- C22H12Br4FeO2S16 [P1]: r2SCAN+rVV10 degree of spin polarization of the current 2 %
- CaSc₂S₄ [Cmcm, orthorhombic]: DFT-r2SCAN r2SCAN gap without SOC 1.16 eV
- Ge₅P₁₂Se₅ [P2₁/m, monoclinic]: r2SCAN+rVV10, an upper bound E_nonpolar − E_polar 0.0 meV atom⁻¹, polarization switching barrier 0.0 meV atom⁻¹
- ordered HgS₀.₅Se₀.₅ [R3m, rhombohedral], R3m order with 12% unlike pairs: PBEsol+D3 (remark: doubtful: it includes the strain energy of another functional's geometry) enthalpy of formation -0.29 eV/atom
- Cu₅MnF₁₂ [C2/m, monoclinic]: r2SCAN+U effective mass of electrons along the crystallographic b axis 2.0 m₀, a-axis electron effective mass 2.1 m₀
- RhPt₆Au [P4/mmm, tetragonal]: DFT-r2SCAN Re(ε) at 633 nm -20, imaginary relative permittivity (2nk) at 633 nm 24
- K₂NaAlP₂ [Ibam, orthorhombic], at 300 K: r2SCAN+rVV10 median speed of heat-carrying phonons along the highest-κ direction 2.2 km/s, median lifetime of the phonons responsible for heat conduction along the easiest heat-flow direction 7.1 ps
- CeTcSi [Pnma, orthorhombic]: DFT-r2SCAN unscreened free-electron (Drude) plasma energy 2.34 eV, smallest principal Drude plasma energy ħω_p 1.64 eV, lowest plasmon excitation energy 16.16 eV, opaque-surface solar absorptance α_sol 42 %, fraction of daylight transmitted by a 10-nm-thick film 19 %, energy width ΔE of the hyperbolic window 0.00 eV
- SrGa₆ [P4/mmm, tetragonal], neutral Ga vacancy (3-fold site), 28-atom cell, Ga-rich: DFT-PBEsol defect formation energy 1.12 eV
- C₂₀H₃₀N₂O₆P₂ [P-1, triclinic]: r2SCAN+rVV10 shear modulus G 5.5 GPa, elastic modulus (E) 14.5 GPa, Poisson's ratio (μ) 0.32, ρ_calc 1.40 g/cm³, hydrostatic bulk modulus 11.7 GPa, Ranganathan–Ostoja-Starzewski anisotropy index 4.5
- YMnAu₄ [P4/mmm, tetragonal]: DFT (LDA) magnetic moment per atom 0.66 μ_B/atom
- Gd₂ZrO₅ [Cmcm, orthorhombic], (001) surface, 16.3 Å film: TASK largest local spin magnetic moment μ_spin 6.747 μ_B
- TiNbVIr [F-43m, cubic]: DFT-r2SCAN calculated fundamental gap including spin–orbit effects 0.00 eV
- Ti₂Cu₃Ga [Cmmm, orthorhombic]: PBEsol+SOC magnetic moment per atom 0.29 μ_B/atom
- Ta₆Nb₄O₂₂BrF₃ [P1, triclinic]: r2SCAN+D4 average volume per atom 15.1 Å³/atom
- Cu₂HgSiTe₂Se₂ [C2, monoclinic], (100) surface, terminated by a half layer of Cu over Te: r2SCAN+rVV10 tensile surface stress τ averaged over in-plane directions 0.2 N/m